Simulation summary

Task: estimate the HSE06 + SOC result for RuPSe [No. 14].
Answer: n$_i$(600 K) 3.9e+16 per cm³ and n$_i$(900 K) 1.1e+18 per cm³